DFT results

TiOF2 (C2221); r²SCAN+rVV10 shifted to the HSE06 gap; refractive index at 589 nm (along a) 1.90; refractive index at 589 nm (along b) 1.90; refractive index at 589 nm (along c) 2.04
Na$_2$LiTlBr$_4$ (Cmcm, orthorhombic); r²SCAN shifted to the HSE06 gap + spin-orbit coupling; refractive index at 589 nm (along a) 1.92; refractive index at 589 nm (along b) 1.92; refractive index at 589 nm (along c) 1.89
benitoite-type BaSnSi3O9; r²SCAN shifted to the HSE06 gap; refractive index at 589 nm (across c) 1.65; refractive index at 589 nm (along c) 1.63; vs measured: refractive index = 1.685 (pabstite, at 589 nm, in the basal plane), refractive index = 1.674 (pabstite, at 589 nm, along c)
BaMg$_2$CrN$_4$ (Pmn2$_1$, orthorhombic); r²SCAN shifted to the HSE06 gap; refractive index at 589 nm (along a) 2.72; refractive index at 589 nm (along b) 2.67; refractive index at 589 nm (along c) 2.70
NaPb$_2$AlF$_8$ (P$\bar{1}$, triclinic); r²SCAN shifted to the HSE06 gap; refractive index at 589 nm (at 17° from a) 1.60; refractive index at 589 nm (at 22° from b) 1.61; refractive index at 589 nm (nearly perpendicular to the ab plane) 1.64
InVBr$_3$ (Pnma, orthorhombic); r²SCAN+U+rVV10 shifted to the HSE06 gap; refractive index at 589 nm (along a) 2.37; refractive index at 589 nm (along b) 2.43; refractive index at 589 nm (along c) 2.31
CdInCrS$_4$ (Imma, orthorhombic); r²SCAN shifted to the HSE06 gap; refractive index at 589 nm (along a) 2.82; refractive index at 589 nm (along b) 2.79; refractive index at 589 nm (along c) 2.81
UMo2O8 (Pban); r²SCAN+U shifted to the HSE06 gap; refractive index at 589 nm (along a) 0.72; refractive index at 589 nm (along b) 2.78; refractive index at 589 nm (along c) 2.48